First-principles data

Compound, Symmetry, Theory, Result
Al3N2P, Imm2, GGA-PBEsol, cell volume 156.9 Å³; number of atoms in the cell 12
In7N2P5, R3m, r2SCAN+D4, volume of the conventional unit cell (hexagonal axes) 942.7 Å³; number of formula units Z 3; volume per atom 22.44 Å³
In3GaAs3Sb, Pmm2, r²SCAN, unit cell volume (8 atoms) 228.1 Å³; volume per atom 28.52 Å³
Fe3Co3Mg2C2, P4mm, PET-OMat-S (machine-learned potential), cell volume V (10 atoms) 109.0 Å³; volume per atom 10.90 Å³
Au3In4Sn2, P3m1, TPSS, cell volume V 220.6 Å³; number of formula units Z 1
Cu2SnS3, Cc, GGA-PBEsol, unit-cell volume (Z = 4) 468.7 Å³; volume per atom 19.53 Å³
Ta2S3, P21/m, r²SCAN, unit cell volume 178.4 Å³; number of formula units Z 2
Sc3O5, P21/c, r²SCAN, cell volume 808.3 Å³; number of atoms in the cell 64